Simulation summary

YHg (Pm-3m) by LDA -> ΔHf -0.65 eV atom⁻¹
BaLaAuSn (F-43m) by PBE -> calculated band gap 0.00 eV
CsHfIO6 (P2/c) by r2SCAN+rVV10 -> mean atomic volume 15.8 Å3/atom
LiMnO3 (C2/m) by r2SCAN+U -> ρ 3.62 g/cc, decomposition energy ΔEd (compound minus competing phases) 193 meV per atom
rhombohedral ordered Sc₀.₅In₀.₅N (R3m), at 10 GPa by vdW-DF-cx -> mean atomic volume 14.2 Å3/atom
rhombohedral PtCuIn₃Sn (R3m) by r2SCAN+rVV10 -> flat-surface absorptance averaged over the solar spectrum 28 %, −ε′/ε″ (800 nm) 1.03
orthorhombic HfTi₃N₄Cl₄ (Cmm2), two-dimensional (2D) nanosheet, 1 layer by PBE+D3(BJ) -> energy of cleavage 0.27 J/m^2
TaBS4 (I222) by r2SCAN+rVV10 -> ΔHf -0.64 eV atom⁻¹
double perovskite La₂FeCrO₆ (P2₁/c) by r2SCAN+rVV10 -> ρ 6.76 g/cc, decomposition energy ΔEd (compound minus competing phases) 8 meV per atom, atomization energy per atom 6.47 eV atom⁻¹
cubic K₂CuFeF₆ (Fm3̄m) by r2SCAN -> mean atomic volume 13.7 Å3/atom
tetragonal TiIrNiAl (P4mm) by PBEsol -> orientation-averaged ρλ product 8.831 10⁻¹⁶ Ω m², resistivity–mean free path product in the basal plane 9.070 10⁻¹⁶ Ω m², bulk resistivity × MFP, c direction 8.388 10⁻¹⁶ Ω m², ν (Hill average) 0.332, longitudinal sound velocity vl (polycrystalline) 5.506 km/s, vt (polycrystal) 2.759 km/s
rhombohedral ZnGe₂Se₃ (R3m) by r2SCAN+rVV10 -> lowest hole effective mass in any crystal direction 0.39 m_e, effective hole mass mh* along the direction of largest mass 0.92 m_e, hole density-of-states effective mass 2.37 m_e, energy separation to the next band at the valence band maximum 1.07 eV, minimum energy spacing between the highest and second-highest valence bands near the band edge 0.55 eV, energy separation between the VBM and the opposite-spin valence band edge 0.00 eV